Calculated properties

At the HSE level, GaTaO4 (gallium tantalate) in Pnc2, orthorhombic shows a volume of 10.6 A^3/atom.

According to r²SCAN, WO3 in R3c has a total magnetic moment per atom of 0.00 μB per atom.